| crystal | symmetry | method | remark | result |
|---|---|---|---|---|
| Nb$_3$CSb | Cmcm, #63 | r2SCAN | - | conventional cell volume (20 atoms) 327.8 Å³ |
| indium gallium aluminum arsenide (In$_2$GaAl$_3$As$_6$) | P3m1, #156 | GFN1-xTB (tight binding) | - | unit cell volume (Z = 1) 281.1 Å³ |
| Al$_4$As$_3$N | Pm$\bar{3}$m, #221 | PET-OMAD-S (machine-learned potential) | - | cell volume V 127.4 Å³; number of formula units Z 1 |
| MoSe$_2$ (molybdenum(IV) selenide) | Cm, #8 | PBE+D3(BJ) | - | unit-cell volume 118.2 Å³; number of atoms in the cell 6 |
| Sn2P2S6 | Pc | r²SCAN+D3 | - | unit cell volume (Z = 2) 466.6 Å³; volume per atom 23.33 Å³ |
| BaSrAl$_2$Ge$_2$N$_6$ | Pc, #7 | HSE06 | - | conventional cell volume 320.9 Å³; number of formula units Z 2 |
| Ag$_2$SnSTe$_2$ | Cmc2$_1$, #36 | r2SCAN | - | cell volume V (24 atoms) 724.3 Å³ |
| titanium vanadium gallium nitride (TiVGaN) | P6$_3$mc, #186 | r2SCAN | - | conventional cell volume (Z = 2) 98.32 Å³; volume per atom 12.29 Å³ |
| BiInO$_3$ (bismuth indate) | R32, #155 | PBEsol | - | cell volume V (hexagonal axes, 30 atoms) 439.0 Å³ |
| SrAgAuSiTe3Se | P1 | PBEsol | - | conventional cell volume 228.4 Å³; number of formula units Z 1 |
| KTlPdCl$_3$Br | Pm, #6 | HSE06 | - | conventional cell volume (Z = 1) 227.5 Å³ |
| Li2In2S3Se | C2 | PBEsol | - | volume of the unit cell 371.2 Å³; number of atoms in the cell 16; volume per atom 23.20 Å³ |
| titanium vanadium oxide (TiV$_2$O$_4$) | Fd$\bar{3}$m, #227 | r²SCAN+rVV10 | - | unit cell volume (Z = 8) 602.6 Å³ |
| Y8Ir6CuAu | I4/mmm | BEEF-vdW | - | unit cell volume (32 atoms) 671.7 Å³ |
| aluminum indium gallium sulfide (Al$_2$InGaS$_6$) | R3, #146 | MACE-MPA-0 (machine-learned potential) | - | cell volume (hexagonal axes, 30 atoms) 569.9 Å³; volume per atom 19.00 Å³ |
| SbNO$_2$F$_6$ | Cmmm, #65 | HSE06+D3 | doubtful: two programs disagree under rev-vdW-DF2 | cell volume V (20 atoms) 284.6 Å³; volume per atom 14.23 Å³ |
| EuI$_2$ (europium diiodide) | Pnma, #62 | HSE06 | - | unit cell volume (12 atoms) 520.8 Å³; volume per atom 43.40 Å³ |
| B$_5$AlN$_4$As$_2$ | P3m1, #156 | r2SCAN | - | unit cell volume 110.7 Å³; number of formula units Z 1; volume per atom 9.224 Å³ |
| intermetallic W$_2$IrCuAl$_2$ | F222, #22 | PBEsol | - | unit cell volume (24 atoms) 354.8 Å³ |
| titanium niobium carbide (TiNbC) | P3m1, #156 | r2SCAN | - | unit cell volume (Z = 1) 40.80 Å³; volume per atom 13.60 Å³ |
| SeO$_2$ (selenium(IV) oxide) | P6$_3$/m, #176 | r²SCAN+rVV10 | - | conventional cell volume (36 atoms) 582.5 Å³ |
| Li5Ta4Ir9Al2 | R3m | PBE | - | conventional cell volume (hexagonal axes) 861.0 Å³; number of formula units Z 3 |
| intermetallic La$_3$RhAu$_5$In$_3$ | P3m1, #156 | r2SCAN | - | volume of the unit cell 282.5 Å³; number of atoms in the cell 12 |
| silver barium arsenide (Ag$_4$BaAs$_2$) | R$\bar{3}$m, #166 | PBEsol | - | volume of the unit cell (hexagonal axes) 446.5 Å³; number of formula units Z 3 |